Simulation summary

FeGaGe in F-43m | HISS | volume per atom: 15 Å³/atom
Sr2Pt4Si2As in I-4m2 | r2SCAN | volume per atom: 20 Å³/atom
MgZr3 in I4/mmm | HISS | volume per atom: 23 Å³/atom
BiY3O6 in R-3m | r2SCAN+rVV10 | volume per atom: 16 Å³/atom
MgLiKCl4 in P2_1/m | r2SCAN+rVV10 | volume per atom: 25 Å³/atom
NiCa2Si in R3m | r2SCAN | volume per atom: 26 Å³/atom
PbSn5Te6 in P-31m | HSE06 | volume per atom: 33 Å³/atom
Ce2NaK3S6 in C2/m | r2SCAN+rVV10 | volume per atom: 26 Å³/atom
ReB4 in P63/mmc | vdW-DF3-opt2 | volume per atom: 8 Å³/atom
Mg2Ni3In2 in R3m | r2SCAN | volume per atom: 16 Å³/atom
GaAuSe2 in C2 | r2SCAN | volume per atom: 24 Å³/atom
CrV in Fd-3m | r2SCAN | volume per atom: 12 Å³/atom